crystal & space group & case & theory & result \\
\hline
zirconium tin oxide (ZrSnO$_4$) & Cmmm, no. 65 & temperature: 300 & Boltzmann equation in the hybrid HSE06 & average κ$_L$ at room temperature (HSE06, BTE) 30.33 W/m·K; lowest directional lattice thermal conductivity at room temperature from the Boltzmann transport equation with HSE06 24.41 W/m·K; HSE06 Boltzmann-transport lattice thermal conductivity anisotropy (highest/lowest direction) at room temperature 1.68; average fractional linewidth Γ/ω at room temperature from the HSE06 phonon BTE 1.26 %; proportion of lattice thermal conductivity due to interband phonon tunnelling at room temperature (Boltzmann transport, HSE06) 1.04 % \\
ReSeS & P-1 & temperature: 300 & Boltzmann equation in the hybrid HSE06+D3 & average κ$_L$ at room temperature (HSE06, BTE) 32.12 W/m·K; average fractional linewidth Γ/ω at room temperature from the HSE06 phonon BTE 0.30 %; proportion of lattice thermal conductivity due to interband phonon tunnelling at room temperature (Boltzmann transport, HSE06) 0.00 % \\